{"compound": "Hf₂ZrTiO₈", "space_group": "C222, orthorhombic", "method": "MACE-MPA-0 (machine-learned potential)", "volume of the conventional unit cell [Å³]": 331.4, "number of formula units Z": 2}